[r²SCAN+rVV10] sodium thallium chloride NaTlCl2 (space group R-3m, No. 166): electric field gradient (EFG) Vzz at sodium nuclei = 0.197 ×10²¹ V/m², Na quadrupolar asymmetry parameter ηQ = 0.00, magnitude of the Na quadrupole coupling constant = 0.497 MHz, highest ν_NQR(Na) = 0.248 MHz, electric field gradient (EFG) Vzz at thallium nuclei = -6.64 ×10²¹ V/m², Tl quadrupolar asymmetry parameter ηQ = 0.00
[optPBE-vdW] barium lithium selenide BaLi4Se3 (space group Cmcm, No. 63): computed energy gap = 2.6 eV
[r²SCAN] magnesium platinum copper silicide Mg2Pt4CuSi3 (space group P-4m2, No. 115): reflectance at a wavelength of 450 nm = 51 %, reflectance at a wavelength of 550 nm = 62 %, reflectance at a wavelength of 633 nm = 65 %, reflectance at a wavelength of 650 nm = 66 %
[r²SCAN+rVV10] LiSSb (space group P4/nmm, No. 129): computed energy gap = 0.0 eV
[HSE06 + SOC] Ca2(C2O4)Cl2·2H2O (space group C2/m), electrons: thermoelectric power (TEP) at 300 K with doping of 1e+18 per cubic centimetre = -688 μV K⁻¹, thermoelectric power (TEP) at 300 K with doping of 1e+19 per cubic centimetre = -490 μV K⁻¹, thermoelectric power (TEP) at 300 K with doping of 1e+20 per cubic centimetre = -292 μV K⁻¹, thermoelectric power (TEP) at 300 K with doping of 1e+21 per cubic centimetre = -103 μV K⁻¹
[r²SCAN] MnRh4Al3 (space group I4/mmm): interband part of Im ε(ω) at a photon energy of 3 eV = 13, interband part of Im ε(ω) at a photon energy of 5 eV = 7.2
[r²SCAN] PtPb (space group P63/mmc): D(EF) = 0.48 per eV per atom
[PET-MAD-S 1.6 (machine-learned potential)] Pd4Ag2ZnCd intermetallic (space group P4/mmm, No. 123): VRH shear modulus G = 32.76 GPa, modulus of elasticity (Hill average) = 90.36 GPa, single-crystal elastic constant C11 = 175.8 GPa, single-crystal elastic constant C12 = 73.78 GPa, single-crystal elastic constant C13 = 121.8 GPa, single-crystal elastic constant C33 = 136.3 GPa
[MACE-MPA-0 (machine-learned potential)] rubidium barium antimonide RbBaSb (space group P63/mmc, No. 194): minimum optical phonon frequency ω_min at the Γ point (imaginary modes negative) = 45.44 cm-1
[r²SCAN shifted to the HSE06 gap] K5H3F2 (space group C2/m): n(0) = 1.51, ion-clamped dielectric constant = 2.28, index of refraction at 589 nm = 1.54, zero-frequency electronic birefringence Δn(0) = 0.003, birefringence Δn at 589 nm = 0.004, constringence = 27
[r²SCAN] TiP2 (titanium diphosphide) (space group Pnma, No. 62): average frequency weighted by the Ti partial VDOS = 270 cm-1, average frequency weighted by the P partial VDOS = 285 cm-1
[SevenNet-0 (machine-learned potential)] Bi2CF2 (space group P-3m1, No. 164): volume per atom = 18 Å³/atom